formula; symmetry; case; functional; remark; S at carrier concentration 1e+18 cm⁻³ and T = 600 K [uV/K]; S at carrier concentration 1e+19 cm⁻³ and T = 600 K [uV/K]; S at carrier concentration 1e+20 cm⁻³ and T = 600 K [uV/K]; S at carrier concentration 1e+21 cm⁻³ and T = 600 K [uV/K]
TiBa2OF6; #9; CB electrons; r2SCAN with spin–orbit coupling; The electrons are so heavy that they may hop rather than move in bands, which the calculation assumes; -970; -772; -573; -378
AgMnO4 (silver permanganate); #14; CB electrons; r2SCAN with spin–orbit coupling; The undoped crystal's own electrons and holes change the coefficient by 10 μV/K or more up to 10¹⁸ per cm³ at 600 K and up to 10²⁰ at 900 K, and the second set's often at heavier doping and lower temperature too. Those values, of which some even have their sign reversed, hang on the gap, and on giving electrons and holes the same relaxation time. r2SCAN usually makes a gap too narrow. HSE06 gives these bands a gap of 1.41 eV; -320; -550; -362; -170